{"formula": "La8PSb3Te4", "sg": "R-3m", "xc": "r2SCAN+rVV10", "shear modulus [GPa]": 32.8, "elastic modulus [GPa]": 83.3, "Poisson's ratio": 0.27, "ρ [g/cm^3]": 6.27, "hydrostatic bulk modulus [GPa]": 60.4, "Ranganathan–Ostoja-Starzewski anisotropy index": 2.0}
{"formula": "interface between Zr5Pb3 and GaN(0001)", "xc": "r2SCAN with HSE06 band edges", "remark": "this method failed its lab check", "n-type Schottky barrier [eV]": -0.39, "p-type Schottky barrier [eV]": 3.54}
{"formula": "Al4CaTe7", "sg": "Pmn21", "xc": "r2SCAN+rVV10", "theoretical smallest direct band-gap energy Eg,dir [eV]": 2.16, "theoretical fundamental gap including spin–orbit effects [eV]": 2.01}
{"formula": "crystalline TaZrN2 on HfO2, with 7 O/nm² at the interface", "xc": "r²SCAN", "remark": "a learned potential made the glass; this method failed its lab check", "effective work function (EWF) [eV]": 4.417}
{"formula": "FeB-type TiB(001) on top of rhombohedral RbIO3(11-20)", "xc": "r2SCAN+rVV10", "remark": "this method failed a lab check: work of separation", "work of separation per unit area [J/m2]": 3.21}
{"formula": "Np2PaSe6Tl2", "sg": "C2/m", "xc": "r2SCAN+rVV10", "b-axis electron effective mass [m_0]": 1.7, "me*[100] [m_0]": 2.1}
{"formula": "Br5Cu2K2", "sg": "Ima2", "xc": "r2SCAN+rVV10", "ρ [g/cm^3]": 3.89}
{"formula": "Ag2NSr4", "sg": "I4/mmm", "xc": "r²SCAN", "real part of the dielectric function at 633 nm": 0.27, "absorptive part ε2 of the complex permittivity for 633 nm light": 6.5}